Simulation summary

Crystal, Symmetry, Functional, Remark, ΔE_mix vs. C2/m KLaZr2O6 and C2/m KLaHf2O6 [meV per atom]
HfKLaO6Zr, Cm, vdW-DF2, doubtful: the cell and its end members may not have kept one structure, 0.094